Calculated properties

tetragonal SrPdAgSi₂ in I4̄m2 by r²SCAN -> nearest neighbours (Si–Si) 2.38 Å, nearest neighbours (Ag–Si) 2.55 Å, nearest neighbours (Pd–Si) 2.55 Å, nearest neighbours (Sr–Si) 3.31 Å